Compound & Space group & Theory & Result \\
\hline
Au10 Pt2 Sr1 & Fmmm & r²SCAN & ε$_{2}$^inter(3 eV) 11; ε$_{2}$^inter(5 eV) 5.6 \\
Gd1 Pd1 Sn1 & Pnma & r²SCAN & ε$_{2}$^inter(0.5 eV) 43; ε$_{2}$^inter(0.75 eV) 24; ε$_{2}$^inter(1 eV) 19; ε$_{2}$^inter(1.25 eV) 20; ε$_{2}$^inter(1.5 eV) 19; ε$_{2}$^inter(2 eV) 14 \\
Ac4 Br5 Ir1 & Immm & r2SCAN+rVV10 & ε$_{2}$^inter(0.5 eV) 8.0; ε$_{2}$^inter(0.75 eV) 4.9; ε$_{2}$^inter(1 eV) 8.2; ε$_{2}$^inter(1.25 eV) 6.8; ε$_{2}$^inter(1.5 eV) 3.2; ε$_{2}$^inter(2 eV) 3.2 \\
As1 Ge1 Zr1 & P4/nmm & r²SCAN & ε$_{2}$^inter(3 eV) 19; ε$_{2}$^inter(5 eV) 16 \\
Al1 Ga3 Hf3 & Cmcm & r²SCAN & ε$_{2}$^inter(3 eV) 13; ε$_{2}$^inter(5 eV) 12 \\
Ba1 In2 Pd1 Rh1 & P4/nmm & r²SCAN & ε$_{2}$^inter(0.5 eV) 52; ε$_{2}$^inter(0.75 eV) 38; ε$_{2}$^inter(1 eV) 35; ε$_{2}$^inter(1.25 eV) 27; ε$_{2}$^inter(1.5 eV) 20; ε$_{2}$^inter(2 eV) 15 \\
Ru1 V3 Zr2 & R$\bar{3}$m & r²SCAN & ε$_{2}$^inter(3 eV) 19; ε$_{2}$^inter(5 eV) 11 \\
Ca1 Ge1 Ni2 P1 & I4mm & r²SCAN & ε$_{2}$^inter(0.5 eV) 53; ε$_{2}$^inter(0.75 eV) 28; ε$_{2}$^inter(1 eV) 16; ε$_{2}$^inter(1.25 eV) 14; ε$_{2}$^inter(1.5 eV) 11; ε$_{2}$^inter(2 eV) 8.7 \\
Al5 Ir1 Sc6 & Cmmm & r²SCAN & ε$_{2}$^inter(3 eV) 14; ε$_{2}$^inter(5 eV) 7.5 \\
SrPtZn & Pnma & r²SCAN & ε$_{2}$^inter(3 eV) 11; ε$_{2}$^inter(5 eV) 3.6 \\
Ga2 Ge3 Y3 & I4cm & r²SCAN & ε$_{2}$^inter(0.5 eV) 48; ε$_{2}$^inter(0.75 eV) 42; ε$_{2}$^inter(1 eV) 40; ε$_{2}$^inter(1.25 eV) 33; ε$_{2}$^inter(1.5 eV) 27; ε$_{2}$^inter(2 eV) 23 \\
ordered Hf$_{1.5}$Zr$_{0.5}$Zn & P4/mmm & r²SCAN & ε$_{2}$^inter(0.5 eV) 49; ε$_{2}$^inter(0.75 eV) 38; ε$_{2}$^inter(1 eV) 31; ε$_{2}$^inter(1.25 eV) 29; ε$_{2}$^inter(1.5 eV) 30; ε$_{2}$^inter(2 eV) 21 \\
O1 S2 Ti6 & C2/m & r²SCAN & ε$_{2}$^inter(3 eV) 14; ε$_{2}$^inter(5 eV) 7.3 \\
Al3 Hf1 Zn2 & Cmmm & r²SCAN & ε$_{2}$^inter(3 eV) 29; ε$_{2}$^inter(5 eV) 8.5 \\
Bi1 Zr1 & Cmcm & r²SCAN & ε$_{2}$^inter(3 eV) 17; ε$_{2}$^inter(5 eV) 12 \\
Mg4 Rh1 Sc5 & P4/mmm & r²SCAN & ε$_{2}$^inter(0.5 eV) 56; ε$_{2}$^inter(0.75 eV) 33; ε$_{2}$^inter(1 eV) 23; ε$_{2}$^inter(1.25 eV) 21; ε$_{2}$^inter(1.5 eV) 17; ε$_{2}$^inter(2 eV) 13 \\